{"compound": "amorphous In50Ga23Sn18Zn9 oxide", "method": "r²SCAN+rVV10", "remark": "a learned potential made the glass", "mean Born charge (Ga) [e]": 2.99, "mean Born charge (In) [e]": 3.29, "mean Born charge (O) [e]": -2.10, "mean Born charge (Sn) [e]": 3.99, "mean Born charge (Zn) [e]": 2.14}
{"compound": "TiAuIn", "space_group": "No. 216", "system": "evaluated at temperature T = 300 K", "method": "r2SCAN", "median free path (heat carriers) [nm]": 150, "median speed (heat carriers) [km/s]": 2.2, "median lifetime (heat carriers) [ps]": 60}